Computed values

| Formula | Symmetry | Case | Theory | 50% quantile of the κL-weighted phonon frequency distribution [cm-1] | 90% quantile of the κL-weighted phonon frequency distribution [cm-1] |
|---|---|---|---|---|---|
| PtIn | C2/m | at 300 K | r²SCAN | 33 | 82 |
| Ba2GaGeN | No. 11 | T/K = 300 | r2SCAN+rVV10 | 39 | 92 |
| molybdenum ferrite | No. 12 | T/K = 600 | r2SCAN+U | 74 | 159 |
| 2-manganese tetraphosphide | - | T/K = 300 | r²SCAN | 149 | 276 |
| Ba2MoN5Ta | No. 36 | T/K = 600 | r²SCAN | 56 | 349 |
| SeS | P1 | at 300 K | r2SCAN+rVV10 | 34 | 103 |
| AgAuS4 | No. 13 | T/K = 600 | r²SCAN | 29 | 92 |
| scandium monogermanide | No. 63 | T/K = 300 | r²SCAN | 96 | 184 |
| KNdW2O8 | C2/m | at 300 K | r²SCAN | 48 | 148 |
| claudetite (arsenic(III) oxide) | No. 14 | T/K = 300 | r2SCAN+rVV10 | 44 | 304 |
| O6SbSr2Tm | No. 14 | T/K = 600 | r²SCAN | 59 | 200 |
| Mg2N3P | No. 36 | T/K = 300 | r²SCAN | 102 | 271 |